DFT results

We ran WC on YPd2Bi [Pm-3m] (remark: doubtful: it includes the strain energy of another functional's geometry) and found that its energy relative to the Fm-3m order is 106.8 meV/atom.